Calculated properties

| compound | space group | system | functional | remark | result | lab value |
|---|---|---|---|---|---|---|
| NbAu3 | P4/nmm | - | DFT-LDA | - | density of states N(E) averaged over approximately E_F ± 0.2 eV 0.716 states/eV per atom | - |
| BaPr2CuO5 | P4/mbm | at 600 K | r²SCAN | - | lattice thermal conductivity along the a axis 1.9 W/m·K; κ_L,b 1.9 W/m·K; lattice thermal conductivity κ_l in the c direction 2.0 W/m·K | - |
| CuMgO2 | P21/m | - | r²SCAN | - | electron effective mass along b 0.85 m_0 | - |
| C12H14N4O6Zn | P-1 | - | r2SCAN+rVV10 | - | electron effective mass m* 2.00 m_0 | - |
| InAl3Sb2P2 | P3m1 | +1.5% uniaxial strain along [1-100] | r²SCAN | - | lowest zone-centre optic mode frequency (negative when imaginary) 42.24 cm-1 | - |
| Ag2Ga2TeSe3 | C2 | gallium vacancy | HSE | - | (2-/3-) defect level above the top of the valence band 1.11 eV; (2-/3-) defect level below the bottom of the conduction band 0.25 eV | - |
| Sr2Cu6As3 | P-62m | - | r²SCAN | - | electron occupation of the 3d subshell per copper atom 9.8; copper 3d band centre (filled states only, Fermi level at zero) -2.91 eV; electron occupation of the 4s subshell per arsenic atom 1.7; arsenic 4s band centre (filled states only, Fermi level at zero) -11.15 eV; electron occupation of the 4p subshell per arsenic atom 4.5; arsenic 4p band centre (filled states only, Fermi level at zero) -3.09 eV | - |
| SrSeO3 (strontium selenite) | P21/m | oxygen vacancy, site 2e at 0.83 0.25 0.89 | r2SCAN with HSE06 band edges | further charges may be stable | ZPL (e⁻ capture at q = +1) 3.19 eV; relaxation energy for electron capture in charge state +1 1.00 eV; mean phonon energy E_ph for capture of an electron by the +1 charge state 64 meV; Huang–Rhys factor (lower bound) for electron capture in the +1 charge state 15.6; classical electron capture barrier for charge state +1 1.21 eV; luminescence band maximum for radiative capture of an electron by the defect with charge +1 2.19 eV | - |
| Bi6TiO8(PO4)2 | C2 | - | HSE | - | formation energy -1.8 eV/atom | - |
| monoclinic zirconium oxide | - | substitutional calcium on the zirconium site complexed with an oxygen vacancy | HSE | - | binding energy E_b (E_F at midgap, positive = bound) 1.45 eV; binding energy E_b (E_F at the CBM, positive = bound) -0.18 eV | - |
| NiAgCu5 | R3m | -1% biaxial strain in the (0001) plane | GGA-PBEsol | - | density of states N(E) averaged over approximately E_F ± 0.2 eV 0.436 states/eV per atom; E_strain 2.305 meV/atom; average in-plane stress (σ_xx + σ_yy)/2 (tensile > 0) -3.345 GPa | - |
| rock-salt ZrN | Fm-3m | -0.8% biaxial strain in the (111) plane | MACE-MPA-0 (machine-learned potential) | - | lowest zone-centre optic mode frequency (negative when imaginary) 419.4 cm-1 | - |
| AgAuIn | P4/nmm | - | r²SCAN | - | absorptive part of the interband relative permittivity at 0.5 eV 51; absorptive part of the interband relative permittivity at 0.75 eV 51; absorptive part of the interband relative permittivity at 1 eV 29; absorptive part of the interband relative permittivity at 1.25 eV 18; absorptive part of the interband relative permittivity at 1.5 eV 14; absorptive part of the interband relative permittivity at 2 eV 8.9 | - |
| PrNdCo4 | Pmmm | double counting: fixed, bands: r2scan, kelvin: 600, wavelength: 5000 | r2SCAN+DMFT at 600 K with a fixed double counting | 4f levels left out | PM-phase bandgap E_g in the DMFT calculation of optical spectra 0.0 eV; R(5000 nm) from DMFT 77 %; absorption coefficient at a wavelength of 5000 nm from dynamical mean-field theory 19.0 per μm; ratio of DMFT to DFT optical spectral weight up to 0.5 eV 85 %; solar absorptance α_s of a planar surface (DMFT) 37.7 %; DMFT luminous transmittance of a 10 nm thick metallic film 17 % | - |
| Zr6Co4AgAu | I4/mmm | +0.5% uniaxial strain along [001] | HSE | - | volume per atom 17 Å³ per atom | - |
| La3Mg | I4/mmm | - | r²SCAN | - | mean Bader charge on lanthanum atoms 0.15 e; mean Bader charge on magnesium atoms -0.46 e | - |
| Ibam SiSe2 (010) on top of Pnma MoO3 (100) | - | - | r2SCAN+rVV10 with HSE06 band edges | - | VBO (film relative to the substrate) 2.56 eV; CBO (film relative to the substrate) 2.02 eV | - |
| YAuOSe | P4/nmm | - | r²SCAN | - | mean Bader charge on yttrium atoms 2.16 e; mean Bader charge on gold atoms 0.07 e; mean Bader charge on oxygen atoms -1.42 e; mean Bader charge on selenium atoms -0.82 e | - |
| SrMn3Al9 | C2/m | - | r²SCAN | - | C11 161 GPa; C12 40.1 GPa; C13 23.9 GPa; C22 143 GPa; C23 53.3 GPa; C33 166 GPa | - |
| Be2TeSe | P-4m2 | at 300 K | r²SCAN | - | lattice contribution to the thermal conductivity 46 W/m·K; phonon thermal conductivity of the isotopically pure crystal 66 W/m·K; lattice thermal conductivity κ_L for 100 nm grains 19 W/m·K; phonon thermal diffusivity 27 mm²/s; volumetric heat capacity at constant volume 1.71 MJ/(m³ K); heat-capacity-weighted mean anharmonic linewidth relative to frequency (%) 0.33 | - |
| BeZn3S4 | I-42m | - | PBEsol on HSE06 bands+SOC | - | directionally averaged electron mobility at 300 K 357.8 cm2/V·s; basal-plane electron mobility at 300 K 363.6 cm2/V·s; c-axis component of the electron mobility tensor at 300 K 346.2 cm2/V·s; direction-averaged hole drift mobility at 300 K 46.02 cm2/V·s; μ_h (⊥ c, 300 K) 46.91 cm2/V·s; hole mobility along the c axis at 300 K 44.25 cm2/V·s | - |
| MgZr4Co5 | P4/mmm | - | r²SCAN | - | volume per atom 16 Å³ per atom | - |
| BeZnS2 | P-4m2 | +3% biaxial strain in the (001) plane | HSE | - | calculated band gap E_g 4.1 eV | - |
| CdRuF6 | R-3 | - | r²SCAN | - | electron effective mass m* 10.00 m_0 | - |
| Pm-3m YPd3(100) on Fm-3m VN(100) | - | - | r2SCAN+rVV10 | - | work of separation 2.48 J m⁻²; shortest film–substrate distance 2.11 Å; work function difference (film minus the substrate) 0.989 eV | - |
| Ca11Au4Sn9 | Cmmm | - | r²SCAN | - | average QTAIM atomic volume of Ca 14.7 Å3; average QTAIM atomic volume of Au 31.1 Å3; average QTAIM atomic volume of Sn 38.4 Å3 | - |
| CsTlO2 | R-3m | - | PBEsol+SOC | doubtful | directional harmonic mean hole mass ⟨1/m_h*⟩⁻¹ 1.199 m_0 | - |
| Sr3MgPtO6 | R-3c | strontium vacancy | HSE | further charges may be stable | (-/2-) defect level above the top of the valence band 0.81 eV; (-/2-) defect level below the bottom of the conduction band 3.68 eV | - |
| C2/c Bi2Se3O10 (110) on top of R-3m YOF (01-12) | - | - | r2SCAN+rVV10 with HSE06 band edges | - | VBO (film relative to the substrate) 0.395 eV | - |
| FeWO4 | Cmmm | - | r2SCAN+U | - | formation energy -2.0 eV/atom | FeWO4 (P2/c): formation enthalpy -276 kcal/mol (298 K) |
| Pt2VGa | P4/mmm | - | r²SCAN | - | mean Bader charge on platinum atoms -0.96 e; mean Bader charge on vanadium atoms 1.14 e; mean Bader charge on gallium atoms 0.78 e | - |
| TaZr2Mn | Immm | on the lattice of TaNb2Mn | r2SCAN+rVV10 | - | density of states N(E) averaged over approximately E_F ± 0.2 eV 0.840 states/eV per atom; ⟨v_F⟩ 3.963 10⁵ m/s | - |